With r2SCAN meta-GGA, we obtain for Zn6S2Te3Se (Cm, no. 8) a volume of the conventional unit cell of 588.1 Å³, a number of formula units Z of 2 and a volume per atom of 24.50 Å³. With DFT (PBE), we obtain for K2Mg2SbBi (P4mm, no. 99) a volume of the conventional unit cell (Z = 1) of 201.2 Å³.